monoclinic Cs2Cd2SSe2 (C2/m); r²SCAN; conventional cell volume (Z = 2) 475.3 Å³
Na2SrSiS4 (P-421m); r²SCAN; conventional cell volume (Z = 2) 441.4 Å³; volume per atom 27.59 Å³
trigonal Cd3S2Te (P3m1); PBE; conventional cell volume (Z = 1) 173.9 Å³
Sc2Se3 (Fddd); r²SCAN+rVV10; conventional cell volume (Z = 16) 1910 Å³
tetragonal AlLaZnIn2 (I-4m2); OFR2; conventional cell volume (Z = 2) 231.2 Å³; volume per atom 23.12 Å³
trigonal CsSnIO6 (P312); r²SCAN+rVV10; conventional cell volume (Z = 1) 162.8 Å³; volume per atom 18.09 Å³
1T-HfS2 (P-3m1); LDA; conventional cell volume (3 atoms) 61.53 Å³
trigonal LiPd2Ni9 (P-3m1); PET-OMat-S (machine-learned potential); conventional cell volume 139.5 Å³; number of formula units Z 1; volume per atom 11.63 Å³
vacancy-ordered double perovskite rubidium hexachlorotitanate(IV) (Fm-3m); PBEsol; conventional cell volume 967.2 Å³; number of atoms in the cell 36
LiNbO3-type zinc metagermanate (R3c); r²SCAN; conventional cell volume (hexagonal axes) 284.4 Å³; number of formula units Z 6
hexagonal MnBi (manganese bismuthide) (P63/mmc); PBEsol; conventional cell volume 87.78 Å³; number of atoms in the cell 4
Rb2MoCl4Br2 (I4/mmm); HSE06; conventional cell volume 570.9 Å³; number of atoms in the cell 18